Computed values

Within PBEsol, LiHfIrSi (F-43m) is found to have a unit cell volume (16 atoms) of 230.6 Å³ and a volume per atom of 14.41 Å³. Within r2SCAN, Ba(OH)Cl (Pnma) is found to have a unit cell volume (16 atoms) of 290.6 Å³. Within HSE06, Ca2Ag2Ni7Au (Pm) is found to have a unit cell volume (Z = 1) of 176.9 Å³. Within SevenNet-0 (machine-learned potential), YIn3O6 (R3) is found to have a unit cell volume (hexagonal axes) of 411.8 Å³ and a number of atoms in the cell of 30.